[PBEsol+DMFT] orthorhombic ordered Ti₀.₂₅Zr₀.₇₅ (space group Pmm2): electronic heat capacity coefficient = 2.531 mJ/(mol K²)
[PBEsol+DMFT] tetragonal WNi₃Zn₂ (space group P4/mmm): electronic heat capacity coefficient = 8.196 mJ/(mol K²)
[PBEsol+DMFT] tetragonal NaLi₂CrO₄ (space group I4̄2m): electronic heat capacity coefficient = 70.584 mJ/(mol K²)
[PBEsol+DMFT] TiGaO3 (space group R-3): electronic heat capacity coefficient = 21.305 mJ/(mol K²)
[PBEsol+DMFT] tetragonal La₂NiP₂ (space group I4/mmm), (100) in-plane biaxial strain of +3%, no out-of-plane cell relaxation: electronic heat capacity coefficient = 4.290 mJ/(mol K²)
[PBEsol+DMFT] orthorhombic HNiTe₂ (space group Pmn2₁): electronic heat capacity coefficient = 3.168 mJ/(mol K²)
[PBEsol+DMFT] MgZr3Ir2NiIn2 (space group Amm2): electronic heat capacity coefficient = 18.135 mJ/(mol K²)
[PBEsol+DMFT] orthorhombic diniobium carbide (Nb₂C) (space group Pnnm): electronic heat capacity coefficient = 3.456 mJ/(mol K²) [experiment: NbC0.5 (alloy, orthorhombic): Sommerfeld coefficient = 0.839 mJ/(mol K²)]